When PtPb<sub>3</sub>Bi in #136 is calculated with r2SCAN+rVV10, the interband ε<sub>2</sub> at 3 eV is 16 and the interband ε<sub>2</sub> at 5 eV is 6.2.
When V<sub>6</sub>CrSn in #200 is calculated with DFT (r2SCAN), the interband ε<sub>2</sub> at 3 eV is 22 and the interband ε<sub>2</sub> at 5 eV is 9.7.
When Hf<sub>5</sub>MnRh<sub>4</sub> in #123 is calculated with DFT (r2SCAN), the interband ε<sub>2</sub> at 0.5 eV is 45, the interband ε<sub>2</sub> at 0.75 eV is 24, the interband ε<sub>2</sub> at 1 eV is 21, the interband ε<sub>2</sub> at 1.25 eV is 19, the interband ε<sub>2</sub> at 1.5 eV is 17 and the interband ε<sub>2</sub> at 2 eV is 14.
When Y<sub>5</sub>PdGa<sub>2</sub> in #55 is calculated with DFT (r2SCAN), the interband ε<sub>2</sub> at 3 eV is 8.4 and the interband ε<sub>2</sub> at 5 eV is 6.9.
We ran DFT (r2SCAN) on SrRu<sub>2</sub>GeN in #63 and found that its interband ε<sub>2</sub> at 3 eV is 14 and its interband ε<sub>2</sub> at 5 eV is 5.1.
When HfNi<sub>4</sub>Al<sub>3</sub> in #166 is calculated with DFT (r2SCAN), the interband ε<sub>2</sub> at 3 eV is 12 and the interband ε<sub>2</sub> at 5 eV is 11.
When LaAsSe in #62 is calculated with r2SCAN+rVV10, the interband ε<sub>2</sub> at 3 eV is 9.2 and the interband ε<sub>2</sub> at 5 eV is 11.
When NbCo<sub>3</sub>Ga<sub>2</sub> in #123 is calculated with DFT (r2SCAN), the interband ε<sub>2</sub> at 0.5 eV is 38, the interband ε<sub>2</sub> at 0.75 eV is 35, the interband ε<sub>2</sub> at 1 eV is 42, the interband ε<sub>2</sub> at 1.25 eV is 29, the interband ε<sub>2</sub> at 1.5 eV is 23 and the interband ε<sub>2</sub> at 2 eV is 18.
We ran DFT (r2SCAN) on Sr<sub>3</sub>RhCu in #11 and found that its interband ε<sub>2</sub> at 3 eV is 7.2 and its interband ε<sub>2</sub> at 5 eV is 2.5.
We ran DFT (r2SCAN) on Ti2Ni2PdPtAl2 in P-4m2 and found that its interband ε<sub>2</sub> at 3 eV is 18 and its interband ε<sub>2</sub> at 5 eV is 8.1.
When La<sub>4</sub>SiTeS<sub>2</sub> in #10 is calculated with r2SCAN+rVV10, the interband ε<sub>2</sub> at 3 eV is 5.9 and the interband ε<sub>2</sub> at 5 eV is 7.7.
We ran DFT (r2SCAN) on UNiSb<sub>2</sub> in #129 and found that its interband ε<sub>2</sub> at 3 eV is 13 and its interband ε<sub>2</sub> at 5 eV is 9.7.
We ran DFT (r2SCAN) on Zr2GeTe in R3m and found that its interband ε<sub>2</sub> at 0.5 eV is 66, its interband ε<sub>2</sub> at 0.75 eV is 46, its interband ε<sub>2</sub> at 1 eV is 30, its interband ε<sub>2</sub> at 1.25 eV is 21, its interband ε<sub>2</sub> at 1.5 eV is 19 and its interband ε<sub>2</sub> at 2 eV is 17.
When Ti<sub>3</sub>ZnC in #63 is calculated with DFT (r2SCAN), the interband ε<sub>2</sub> at 3 eV is 13 and the interband ε<sub>2</sub> at 5 eV is 9.3.
When Mo<sub>12</sub>AlGe<sub>3</sub> in #47 is calculated with DFT (r2SCAN), the interband ε<sub>2</sub> at 0.5 eV is 79, the interband ε<sub>2</sub> at 0.75 eV is 45, the interband ε<sub>2</sub> at 1 eV is 37, the interband ε<sub>2</sub> at 1.25 eV is 27, the interband ε<sub>2</sub> at 1.5 eV is 32 and the interband ε<sub>2</sub> at 2 eV is 32.
We ran r2SCAN+rVV10 on La<sub>8</sub>Sb<sub>3</sub>Te<sub>4</sub>S in #166 and found that its interband ε<sub>2</sub> at 3 eV is 7.3 and its interband ε<sub>2</sub> at 5 eV is 8.3.